ScBO3(10-14) (R-3c)/TiO2(100) (P42/mnm) interface by r2SCAN+rVV10 -> work of separation 0.98 J/m², shortest distance across 1.98 Å, interface dipole -0.04 eV
InGaN2(110) (Pmc21) [wurtzite (10-10)]/MgF2(101) (P42/mnm) interface by r2SCAN+rVV10 -> work of separation 0.68 J/m², shortest distance across 2.03 Å, interface dipole -0.09 eV
Tl(10-11) (P63/mmc)/TiSi(001) (Pnma) interface by r2SCAN+rVV10 -> work of separation 1.46 J/m², shortest distance across 2.92 Å, contact potential -0.305 eV
Al(100) (Fm-3m)/TaS3(10-1) (P21/m) interface by r2SCAN+rVV10 -> work of separation 0.651 J/m², shortest distance across 2.24 Å, contact potential -0.579 eV
MoSe2(0001) (P63/mmc)/SmSI(0001) (R-3m) interface by r2SCAN+rVV10 -> work of separation 0.21 J/m², shortest distance across 3.69 Å, interface dipole 0.11 eV
PrH2(111) (Fm-3m)/HfSiO4(100) (I41/amd) interface by r2SCAN+rVV10 (remark: this method failed a lab check: work of separation) -> work of separation 1.33 J/m²
AlInN2(010) (Pmc21) [wurtzite (10-10)]/Ga2O3(100) (C2/m) interface by r2SCAN+rVV10 -> work of separation 1.58 J/m², shortest distance across 1.97 Å, interface dipole -0.26 eV
BaNb4O6(001) (P4/mmm)/RuTe2(100) (Pa-3) interface by r2SCAN+rVV10 (remark: this method failed a lab check: work of separation) -> work of separation 0.86 J/m²
CoAl(110) (Pm-3m)/WS2(0001) (P63/mmc) interface by r2SCAN+rVV10 (remark: this method failed a lab check: work of separation) -> work of separation 0.82 J/m²
YbPd(111) (Pm-3m)/Pt(111) (Fm-3m) interface by r2SCAN+rVV10 -> work of separation 3.57 J/m², shortest distance across 2.70 Å
In(101) (I4/mmm)/HfB2(10-11) (P6/mmm) interface by r2SCAN+rVV10 -> work of separation 1.93 J/m², shortest distance across 2.34 Å, contact potential -0.39 eV
Pm-3m RbAu(110) on F-43m GaAs(110) by r2SCAN+rVV10 -> work of separation 0.618 J/m², shortest distance across 2.63 Å, interface dipole -2.29 eV
ZrO2(001) (P42/nmc)/MnF2(100) (P42/mnm) interface, lattice match 2 by r2SCAN+rVV10 -> work of separation 1.28 J/m², shortest distance across 1.98 Å, interface dipole 0.0517 eV
Mo(110) on a CeO2(111) (fluorite type) substrate by r2SCAN+rVV10 (remark: this method failed a lab check: a work of adhesion's change between two substrates) -> work of separation 2.50 J/m², work of adhesion (at most twice the metal's surface energy) 2.50 J/m², contact angle 105 degrees
ZnRh2O4(110) (Fd-3m)/AgBr(110) (Fm-3m) interface, lattice match 2 by r2SCAN+rVV10 -> work of separation 1.70 J/m², shortest distance across 2.26 Å, interface dipole 0.402 eV
NaCl(100) (Fm-3m)/KI(100) (Fm-3m) interface by r2SCAN+rVV10 -> work of separation 0.183 J/m², shortest distance across 3.19 Å, interface dipole -0.0581 eV
P6/mmm NdGa2(10-12) on Fm-3m CrN(100) by r2SCAN+rVV10 (remark: this method failed a lab check: work of separation) -> work of separation 2.00 J/m²
InAs(100) (F-43m)/ZnGa2Te4(100) (I-4) interface by r2SCAN+rVV10 -> work of separation 1.16 J/m², shortest distance across 2.39 Å, interface dipole -0.62 eV
PbTi3O7(100) (P21/m)/SrTiO3(110) (Pm-3m) interface by r2SCAN+rVV10 -> work of separation 1.34 J/m², shortest distance across 1.86 Å, interface dipole -0.453 eV
PbTi3O7(001) (P21/m)/MoS2(0001) (P63/mmc) interface by r2SCAN+rVV10 -> work of separation 0.309 J/m², shortest distance across 3.09 Å, interface dipole -0.180 eV
KMgF3(100) (Pm-3m)/Sr3Sn2O7(100) (Cmcm) interface by r2SCAN+rVV10 -> work of separation 2.05 J/m², shortest distance across 1.95 Å, interface dipole 0.336 eV
Ir(110) (Fm-3m)/Ti5Si4(101) (P41212) interface by r2SCAN+rVV10 -> work of separation 5.76 J/m², shortest distance across 2.30 Å, contact potential 0.601 eV
PtSb(10-10) (P63/mmc)/Bi2Se3(0001) (R-3m) interface by r2SCAN+rVV10 (remark: this method failed a lab check: work of separation) -> work of separation 0.31 J/m²
C2/m In2Si2O7(110) on R3m GeTe(11-20) by r2SCAN+rVV10 -> work of separation 0.354 J/m², shortest distance across 1.83 Å, interface dipole 0.461 eV